Computed values

When tetragonal Fe1 Ni5 Sb1 (space group P4/mmm) is calculated with r2SCAN meta-GGA, the magnitude of the Fe spin magnetic moment with spin-orbit coupling is 3.21 μ_B.
We ran r2SCAN meta-GGA on tetragonal Fe1 Ni9 Sb2 (space group P4/mmm) and found that its magnitude of the Fe spin magnetic moment with spin-orbit coupling is 3.24 μ_B.
We ran r2SCAN+rVV10 on Ba2CdNpS5 (space group Cmc21) and found that its magnitude of the Np spin magnetic moment with spin-orbit coupling is 2.76 μ_B and its spin contribution to the total magnetic moment with SOC is 2.86 μB per formula unit.
When tetragonal Cu1 Fe1 O6 Te1 (space group P4$_2$nm) is calculated with r2SCAN+U, the magnitude of the Cu spin magnetic moment with spin-orbit coupling is 0.99 μ_B, the magnitude of the Fe spin magnetic moment with spin-orbit coupling is 3.94 μ_B and the spin contribution to the total magnetic moment with SOC is 3.00 μB per formula unit.
We ran r2SCAN+rVV10 on triclinic K3 Np1 Te6 Zr2 (space group P$\bar{1}$) and found that its magnitude of the Np spin magnetic moment with spin-orbit coupling is 3.70 μ_B, its magnitude of the Zr spin magnetic moment with spin-orbit coupling is 0.54 μ_B and its spin contribution to the total magnetic moment with SOC is 5.77 μB per formula unit.
We ran r2SCAN+U on trigonal Br6 K1 Np1 Pu1 (space group P$\bar{3}$1c) and found that its magnitude of the Np spin magnetic moment with spin-orbit coupling is 3.73 μ_B, its magnitude of the Pu spin magnetic moment with spin-orbit coupling is 5.34 μ_B and its spin contribution to the total magnetic moment with SOC is 9.74 μB per formula unit.
We ran r2SCAN+rVV10 on CsPb2NpCl8 (space group P-1) and found that its magnitude of the Np spin magnetic moment with spin-orbit coupling is 3.53 μ_B and its spin contribution to the total magnetic moment with SOC is 3.88 μB per formula unit.